Simulation summary

When LaNbS4 [#140] is calculated with r2SCAN+rVV10, the magnetic moment is 0.00 μB per formula unit.
When CeAlF6 [#148] is calculated with r2SCAN+U (remark: the magnetic order is undecided), the magnetic moment is 1.00 μB per formula unit.